HSE06 with spin–orbit coupling predicts that holes in ZnP2 (space group Pna21) has a max. power factor/τ (Seebeck magnitude ≥ 100 μV/K, T = 300 K) of 27 ×10¹⁰ W/(m K² s).